{"compound": "N2H8AtCl", "space_group": "F-43m, cubic", "method": "GGA-PBEsol", "cell volume V (Z = 4) [Å³]": 562.4}
{"compound": "CdGa4Bi4Te", "space_group": "R3m, rhombohedral", "method": "HSE", "unit cell volume (hexagonal axes, 30 atoms) [Å³]": 978.8, "volume per atom [Å³]": 32.63}
{"compound": "LaRh2Si2", "space_group": "I4/mmm", "method": "GGA-PBE", "unit cell volume (10 atoms) [Å³]": 177.3, "volume per atom [Å³]": 17.73}
{"compound": "Li4CuPBrCl", "space_group": "Imm2", "method": "r²SCAN", "unit cell volume (Z = 2) [Å³]": 337.6, "volume per atom [Å³]": 21.10}
{"compound": "Pb2SnTiO6", "space_group": "I4mm", "method": "DFT-LDA", "unit cell volume (Z = 2) [Å³]": 254.0}
{"compound": "NaPO3", "space_group": "R3m, rhombohedral", "method": "rev-vdW-DF2", "conventional cell volume (hexagonal axes, 15 atoms) [Å³]": 217.3}
{"compound": "Sc2PCl3", "space_group": "P4/mmm, tetragonal", "method": "PW91", "unit-cell volume (Z = 1) [Å³]": 137.6, "volume per atom [Å³]": 22.93}
{"compound": "CaBeSe2", "space_group": "I-42d, tetragonal", "method": "PET-OMat-S (machine-learned potential)", "unit cell volume [Å³]": 361.2, "number of atoms in the cell": 16, "volume per atom [Å³]": 22.58}
{"compound": "V2PdAsS4", "space_group": "P-3m1, trigonal", "method": "r2SCAN+SOC", "unit cell volume [Å³]": 133.2, "number of atoms in the cell": 8}
{"compound": "MgPtAu2", "space_group": "P4/mmm, tetragonal", "method": "r²SCAN", "unit cell volume (4 atoms) [Å³]": 65.44}
{"compound": "Sn2PbSi", "space_group": "C2", "method": "rev-vdW-DF2", "cell volume [Å³]": 527.7, "number of atoms in the cell": 16}
{"compound": "Ta4MoW5", "space_group": "P4/mmm, tetragonal", "method": "HISS+SOC", "volume of the unit cell [Å³]": 164.6, "number of formula units Z": 1}
{"compound": "BaLi4Sb2", "space_group": "R-3m, rhombohedral", "method": "PET-OMat-S+D3(BJ) (machine-learned potential)", "conventional cell volume (hexagonal axes, 21 atoms) [Å³]": 491.1}
{"compound": "Ga2NP", "space_group": "R3m, rhombohedral", "method": "GGA-PBE", "unit cell volume (hexagonal axes, 12 atoms) [Å³]": 194.0, "volume per atom [Å³]": 16.16}
{"compound": "InBr", "space_group": "Cmcm, orthorhombic", "method": "LAK", "cell volume V (Z = 4) [Å³]": 296.4, "volume per atom [Å³]": 37.05}
{"compound": "diamond cubic Si", "space_group": "Fd-3m", "method": "PET-OMAD-S (machine-learned potential)", "cell volume [Å³]": 160.4, "number of atoms in the cell": 8}
{"compound": "SrBi2F11", "space_group": "Ibam, orthorhombic", "method": "r²SCAN", "unit cell volume (56 atoms) [Å³]": 950.9, "volume per atom [Å³]": 16.98}
{"compound": "Ba2GaAl", "space_group": "R3m, rhombohedral", "method": "TM", "unit cell volume (hexagonal axes) [Å³]": 464.9, "number of formula units Z": 3}
{"compound": "Sc2VN3", "space_group": "P63/mmc, hexagonal", "method": "r²SCAN", "volume of the conventional unit cell [Å³]": 122.9, "number of formula units Z": 2}
{"compound": "CaIn2Si2", "space_group": "P4mm, tetragonal", "method": "PBE+D4", "unit cell volume [Å³]": 136.0, "number of formula units Z": 1}
{"compound": "SnSiSe4", "space_group": "P-1, triclinic", "method": "BEEF-vdW", "cell volume (6 atoms) [Å³]": 160.2}
{"compound": "RbKAu4P2", "space_group": "I-4m2, tetragonal", "method": "r2SCAN+rVV10", "conventional cell volume [Å³]": 483.0, "number of formula units Z": 2, "volume per atom [Å³]": 30.19}
{"compound": "Ba4Mg8SnBiAs6", "space_group": "I-42m", "method": "PET-OMat-S (machine-learned potential)", "volume of the unit cell (40 atoms) [Å³]": 1084}
{"compound": "Ga2TeSe", "space_group": "P2/m, monoclinic", "method": "PET-MAD-S 1.6+D3(BJ) (machine-learned potential)", "unit cell volume [Å³]": 219.1, "number of formula units Z": 2, "volume per atom [Å³]": 27.39}